Simulation summary

- VW4Si10 (I4/mmm): r²SCAN plasma frequency along the a axis 3.0 eV, ħω_p,c 2.1 eV
- cubic Na (100) on top of orthorhombic ZrSi (010): r2SCAN+rVV10 work per unit area to separate the interface into two free surfaces 0.915 J/m2, minimum distance across the interface d_min 2.90 Å, contact potential difference Φ(Na) − Φ(ZrSi) -1.88 eV
- Rb2Ag2SrCl6 (C2/m): r2SCAN+rVV10 n-type DOS effective mass 0.48 mₑ, CB effective density of states at 300 K 8.4e+18 per cm³, spacing of the two lowest CBs 1.65 eV, effective hole mass 2.5 mₑ, hole DOS effective mass 3.0 mₑ, effective valence band density of states (300 K) 1.3e+20 per cm³
- Sr₂CuB₂O₆ (P2₁/c), at 300 K: r²SCAN phononic part of the thermal conductivity for heat flow along the crystallographic a axis 2.7 W/m-K, b-axis lattice thermal conductivity 3.6 W/m-K, phonon thermal conductivity parallel to c 3.8 W/m-K
- Ir₃Ru₂Gd₂B₄ (Fmmm): r²SCAN EFG Vzz (Gd) -17.6 ×10²¹ V/m², EFG asymmetry (Gd) 0.93, magnitude of the Gd quadrupole coupling constant 539 MHz, position of the highest-frequency peak in the gadolinium NQR spectrum 306 MHz, EFG Vzz (Ru) 6.60 ×10²¹ V/m², EFG asymmetry (Ru) 0.51
- rhombohedral Ga₂O₃ (0001) covered by cubic Na₂Te (111): r2SCAN+rVV10 with HSE06 band edges valence band offset ΔEv (positive if lower in Ga₂O₃) 1.17 eV, conduction band offset ΔEc (positive if lower in Ga₂O₃) -0.74 eV
- CaGe₄O₉ (C2): evGW0@r2SCAN theoretical direct gap Eg,dir 6.046 eV
- Ba2SbZnN (P4/mmm): MS0 formation energy per atom -0.3 eV per atom
- SrMg9Al3 (C2/m): r²SCAN electronic density of states at the Fermi level N(EF) 0.36 per eV per atom
- La(CN2)F (P21/m): r²SCAN hole effective mass along a direction 13° from [101̄] 0.62 mₑ, mh* (21° from a*) 1.4 mₑ, mh* (∥ b) 3.2 mₑ
- ReSi₂O₁₅P₃ (P1̄): r²SCAN formation energy per atom -2.4 eV per atom
- PrP₅ (P2₁/m): HSE06 thermopower S (undoped, best-conducting direction, 300 K) -55 uV/K, thermopower S (undoped, best-conducting direction, 600 K) -75 uV/K, thermopower S (undoped, best-conducting direction, 900 K) -82 uV/K, intrinsic S at T = 300 K along the principal axis with the second-largest σ -654 uV/K, intrinsic S at T = 600 K along the principal axis with the second-largest σ -395 uV/K, intrinsic S at T = 900 K along the principal axis with the second-largest σ -299 uV/K
- rhombohedral NaNO₃ (0001) on top of tetragonal GeO₂ (101): r2SCAN+rVV10 minimum distance across the interface d_min 2.04 Å
- RbAgSe4 (P212121), P on Se's site, site 4a at 0.14 0.36 0.82: r2SCAN+rVV10 with HSE06 band edges emission FWHM at 300 K for hole capture in charge state -1 0.29 eV
- KZn11 (I41/amd): r²SCAN theoretical Eg 0.0 eV
- CaSrI₄ (P2/m): r2SCAN+rVV10 distance to the convex hull 11 meV atom⁻¹, atomisation energy per atom 3.55 eV per atom, ρ_calc 4.12 g/cm3, heat of formation with spin-orbit effects included -1.866 eV per atom
- (110) Sn₂ZnCdCu₄S₈ surface (P4̄2m), outermost layer Cu₄S₄, subsurface CdZnSn₂S₄ and, on the other side, outermost layer CdZnSn₂S₄, subsurface Cu₄S₄: r²SCAN mean surface energy γ 0.53 J/m2, average isotropic surface stress (positive = tensile) 0.5 N/m
- Sc5Mg2Ni2Cu (P4/mbm): r²SCAN average Sc Bader charge 1.30 e, average Ni Bader charge -2.78 e, average Cu Bader charge -2.17 e
- Hf₄Ca₃SrO₁₂ (Pm): GW (G0W0 from r2SCAN) theoretical Eg 6.8 eV
- Ba5B29O4 (C2): r²SCAN formation energy per atom -0.9 eV per atom
- NbSO (Pm): r²SCAN density of states within about 0.4 eV of the Fermi energy 0.426 states/eV per atom
- Al₂GaCuLa (Imm2): r²SCAN intensity reflection coefficient at 450 nm 54 %, intensity reflection coefficient at 550 nm 59 %, intensity reflection coefficient at 633 nm 59 %, intensity reflection coefficient at 650 nm 59 %
- K₃OBr (P4/mbm), neutral bromine-site vacancy, 30-atom cell: LDA (remark: doubtful: the moment doesn't fit the electron count, so bands are partly filled on this k-mesh) cell spin magnetic moment 0.892 Bohr magnetons, maximum local spin moment 0.009 Bohr magnetons
- PdRu on amorphous HfSiO4: r2SCAN with HSE06 band edges (remark: a learned potential made the glass; doubtful) p-type SBH 3.959 eV
- SnTa2O6 (C2/c): r²SCAN n-type DOS effective mass 8.1 mₑ, CB effective density of states at 300 K 5.8e+20 per cm³, spacing of the two lowest CBs 0.11 eV, effective hole mass 1.2 mₑ, hole DOS effective mass 2.2 mₑ, effective valence band density of states (300 K) 8e+19 per cm³
- Ta₃TiC₂ (P2₁/c): r²SCAN theoretical Eg 0.0 eV
- TeS (P2₁2₁2₁): r2SCAN+rVV10 a-axis hole effective mass 0.57 mₑ, mh* (∥ b) 1.5 mₑ, c-axis hole effective mass 1.6 mₑ
- InLaSe₂ (Pmn2₁): HSE06 min. optical phonon freq. at Γ (imag. as negative) 39.65 cm-1
- Cd₂Si₂AsP₃ (C2), on the lattice of Cd2Ge2AsP3: DD-r2SCANH theoretical Eg 2.1 eV
- Y4RuAl12 (Im-3m): r²SCAN absorption cross section per particle volume (C_abs/V) for a small sphere immersed in water, 400 to 700 nm 13 μm²/μm³, absorption cross section per particle volume (C_abs/V) for a small sphere immersed in water, 700 to 1350 nm 5.2 μm²/μm³
- MgSnO3 (R3c), Mg vacancy, in the growth that favours it most: r2SCAN with HSE06 band edges ΔHf (EF = E_VBM + Eg/2) 4.01 eV
- beta-LaS₂: r²SCAN second-order elastic constant C11 132 GPa, second-order elastic constant C12 41.4 GPa, second-order elastic constant C13 37.6 GPa, second-order elastic constant C22 145 GPa, second-order elastic constant C23 47.1 GPa, second-order elastic constant C33 116 GPa